DFT results

Crystal	Space group	System	Method	Remark	net magnetization [μB/atom]
Mo3Co5	P4/mmm, tetragonal	-	LAK	not the ground state	1.03
Fe2SmC2	I4/mmm, tetragonal	-1.5% biaxial strain in the (100) plane	r2SCAN	-	0.95